## AlScBi$_{2}$O$_{6}$ (space group No. 146)
SCAN results
remark: doubtful: it includes the strain energy of another functional's geometry
energy of mixing ΔE$_{mix}$ (reference states: BiAlO$_{3}$ and BiScO$_{3}$, both in space group R3c): 8.377 meV atom⁻¹